First-principles data

Within r²SCAN, Sc₂ZrGa (space group P4/mmm, no. 123) is found to have an energy above the ground-state hull of 75 meV/atom, a cohesive energy of 4.48 eV per atom, a N(E_F) of 0.84 per eV per atom, an unrenormalized Sommerfeld coefficient γ_0 of 7.88 mJ/(mol K²) and a theoretical density of 4.88 g/cm^3. Zr₂Ni₂Sn (space group Cmmm, no. 65) was studied in PBEsol+DMFT, where its electronic specific heat coefficient C_el/T equals 7.480 mJ/(mol K²). Within r²SCAN, SrMg₂Cd₄ (space group I4/mmm, no. 139) is found to have an energy above the ground-state hull of 0.0 meV/atom, a cohesive energy of 1.62 eV per atom, a N(E_F) of 0.27 per eV per atom, an unrenormalized Sommerfeld coefficient γ_0 of 4.41 mJ/(mol K²) and a theoretical density of 5.82 g/cm^3. CuNiCrS₄ (space group I222, no. 23) was studied in PBEsol+DMFT, where its electronic specific heat coefficient C_el/T equals 11.263 mJ/(mol K²). Within r²SCAN, Ba₃Al₁₁ (space group Immm, no. 71) is found to have an energy above the ground-state hull of 127 meV/atom, a cohesive energy of 3.41 eV per atom, a N(E_F) of 0.43 per eV per atom, an unrenormalized Sommerfeld coefficient γ_0 of 14.3 mJ/(mol K²) and a theoretical density of 3.56 g/cm^3. ScHf₅Zn₆ (space group Immm, no. 71) was studied in r²SCAN, where its energy above the ground-state hull equals 22 meV/atom, its cohesive energy equals 3.98 eV per atom, its N(E_F) equals 0.53 per eV per atom, its unrenormalized Sommerfeld coefficient γ_0 equals 15.0 mJ/(mol K²), its theoretical density equals 10.38 g/cm^3 and its SOC-corrected formation energy equals -0.254 eV per atom. 6H-GaP was studied in harmonic phonons in HSE06 (as a correction to r2SCAN's), where its upper-to-lower edge frequency ratio of the lowest phonon band gap (HSE06, 1 if no gap) equals 1.38, its zero-point vibrational energy calculated with HSE06 equals 46.9 meV/atom, its S_vib (298 K, HSE06) equals 51.4 J/(mol K) and its lattice heat capacity at 298 K from HSE06 harmonic phonons equals 43.2 J/(mol K). As measured, GaP (F-43m) has a standard entropy of 52.33 J/(mol K) (298 K) and a heat capacity of 43.2 J/(mol K) (300 K). Within r²SCAN, La4Mg5Sn6 (space group Cmc21) is found to have an energy above the ground-state hull of 0.0 meV/atom, a cohesive energy of 3.61 eV per atom, a N(E_F) of 0.10 per eV per atom, an unrenormalized Sommerfeld coefficient γ_0 of 3.6 mJ/(mol K²), a theoretical density of 5.33 g/cm^3 and a SOC-corrected formation energy of -0.693 eV per atom. Y₂Pt₃ZnGa₄ (space group P4̄m2, no. 115) was studied in r²SCAN, where its energy above the ground-state hull equals 24 meV/atom, its cohesive energy equals 4.74 eV per atom, its N(E_F) equals 0.53 per eV per atom, its unrenormalized Sommerfeld coefficient γ_0 equals 12.4 mJ/(mol K²), its theoretical density equals 10.04 g/cm^3 and its SOC-corrected formation energy equals -0.918 eV per atom. Within r²SCAN, trigonal BaSi₂ (space group P3̄m1, no. 164) (under an applied pressure of 0.5 GPa) is found to have a lowest zone-centre optic mode frequency (negative when imaginary) of 140.7 1/cm, a linear CTE α_avg (300 K) of 9.972 ppm/K, an α_⊥c(300 K) of 9.541 ppm/K, a linear expansion coefficient α_∥c at 300 K of 10.83 ppm/K, a Grüneisen parameter at 300 K of 1.125 and a heat capacity at constant pressure (300 K) of 69.36 J/(mol K). In the lab, BaSi2 (Pnma) at ambient pressure shows a linear thermal expansion coefficient of 8.4 10⁻⁶/K (300 to 1373 K) and a linear thermal expansion coefficient of 8.2 10⁻⁶/K (293 to 923 K). Within r²SCAN, SrMg₉Al₃ (space group C2/m, no. 12) is found to have an energy above the ground-state hull of 20 meV/atom, a cohesive energy of 2.22 eV per atom, a N(E_F) of 0.36 per eV per atom, an unrenormalized Sommerfeld coefficient γ_0 of 11.0 mJ/(mol K²) and a theoretical density of 2.19 g/cm^3. Ta₄Mo (space group P1̄, no. 2) was studied in PBEsol+DMFT, where its electronic specific heat coefficient C_el/T equals 12.410 mJ/(mol K²).